DFT results

When ZrGeSi (space group Cmcm) is calculated with r²SCAN, the shear modulus μ is 90 GPa and the tensile modulus is 218 GPa.